Simulation summary

rhombohedral Zn3FeCr8S16 (space group #160) / r²SCAN / Zn root mean square displacement (1D RMSD) at 0 K 0.045 angstrom / Fe root mean square displacement (1D RMSD) at 0 K 0.045 angstrom / Cr root mean square displacement (1D RMSD) at 0 K 0.041 angstrom / S root mean square displacement (1D RMSD) at 0 K 0.047 angstrom
monoclinic Zn2HfO4 (space group #12), ε_biax = +0.5% in the (010) plane / GGA-PBEsol / strain energy E_s 0.474 meV atom⁻¹ / mean in-plane normal stress in the tension-positive convention 1.198 GPa
rhombohedral Na2H(BH4) (space group #160) / r²SCAN / shear modulus 11 GPa / E 27 GPa
monoclinic Cs3RbNp2Te6 (space group #12) / r2SCAN+rVV10 / theoretical smallest direct gap 0.52 eV / theoretical E_g^SOC 0.36 eV
monoclinic Na2Cu2CrTe4 (space group #12) / r²SCAN / average Na Bader charge 0.86 e / average Cu Bader charge 0.17 e / average Cr Bader charge 1.05 e / average Te Bader charge -0.78 e
amorphous Si66Zr22Ba12 oxynitride with 66% N / r2SCAN+rVV10 (remark: a learned potential made the glass; this method failed its lab check; its conductivities tend to be low) / κ_AF at 300 K 0.773 W/mK / 300 K thermal diffusivity 0.391 mm²/s
cubic YIn3N4 (space group #221) / PET-OMAD-S (machine-learned potential) / longitudinal acoustic velocity (polycrystalline average) 6.143 km s⁻¹ / aggregate shear-wave velocity V_S 3.597 km s⁻¹ / Debye characteristic temperature from elastic data 503.5 K
tetragonal Sr2MgPt3Si4 (space group #115) / r²SCAN / real part of the dielectric constant at a wavelength of 633 nm -7.3 / dielectric loss factor ε″ at 633 nm wavelength 11
LaAgZnAs2 (space group P3m1) / r2SCAN + SOC (remark: The undoped crystal's own electrons and holes change the coefficient by 10 μV/K or more up to 10¹⁸ per cm³ at 600 K and up to 10¹⁹ at 900 K, and the second set's often at heavier doping and lower temperature too. Those values hang on the gap, and on giving electrons and holes the same relaxation time. r2SCAN usually makes a gap too narrow. HSE06 gives these bands a gap of 0.71 eV) / intrinsic S_aa(300 K) 247 μV/K / intrinsic S_aa(600 K) 136 μV/K / intrinsic S_aa(900 K) 66 μV/K / Seebeck coefficient along c at zero doping and T = 300 K -441 μV/K / Seebeck coefficient along c at zero doping and T = 600 K -194 μV/K / Seebeck coefficient along c at zero doping and T = 900 K -44 μV/K
monoclinic Al2Mo3O12 / r2SCAN+D4 / formation energy per atom -2.48 eV per atom
full-Heusler Fe2TiGe (space group #225) / r²SCAN / specific heat c_v at 298 K 0.379 J/(g K)
tetragonal HfZrZn2 (space group #123) / r²SCAN / unscreened Drude plasma frequency ħω_p 2.30 eV / lowest plasmon energy 15.67 eV / percentage of solar radiation absorbed by an opaque slab 45 % / visible transmittance T_vis at a film thickness of 10 nm 17 % / width of the hyperbolic region 0.00 eV / ⟨ε_2^inter⟩ (800–2500 nm) 32